| Formula | Symmetry | Functional | Strongest infrared line wavenumber [1/cm] | I_IR of the strongest band [km/mol] | Total integrated IR intensity [km/mol] | Frequency of the highest polar LO mode [1/cm] |
|---|---|---|---|---|---|---|
| benitoite-type TiBaGe₃O₉ | - | DFT (r2SCAN) | 724 | 3242 | 12987 | 910 |
| CuDy₃SiSe₇ | P6₃ | DFT (r2SCAN) | 167 | 719 | 2951 | 450 |
| TiPb₉O₁₁ | P4 | r2SCAN+rVV10 and r2SCAN | 255 | 5461 | 21076 | 755 |
| BiMnO₅As | P-1 | r2SCAN+U and HSE06 | 763 | 1047 | 5729 | 870 |
| Sr3Pd2O6 | C2/c | DFT (r2SCAN) | 489 | 1324 | 6191 | 617 |
| MoWO₄ | Cmmm | PBEsol+U | 549 | 2609 | 7416 | 725 |
| kieserite-type MgSeO₄·H₂O | - | DFT (r2SCAN) | 3281 | 2676 | 6859 | 3360 |
| Cr₃FeZn₂O₈ | R-3m | r2SCAN+U and HSE06 | 473 | 3808 | 9343 | 699 |